First-principles data

* SrMgPtO4 (space group Pnma): DFT-r2SCAN volume of the unit cell (28 atoms) 339.6 Å³
* TaPt₂Al₅ (space group I4/mmm): EAM (force field) (remark: doubtful: it relaxed to a cell whose proportions differ from the given one's by over 8%) volume of the unit cell (Z = 2) 255.0 Å³
* LiYbSn (space group P6₃/mmc): DFT-r2SCAN unit cell volume (6 atoms) 142.4 Å³
* cubic GaN: DFT (LDA) unit-cell volume 89.35 Å³, number of atoms in the cell 8, volume per atom 11.17 Å³